First-principles data

* Hg2Li4O3 in #12: AFQMC on cohesion (with the RPA's size correction) AFQMC atomization energy per atom 3.21 eV atom⁻¹, ratio of the correlation contribution to the total cohesive energy 44 %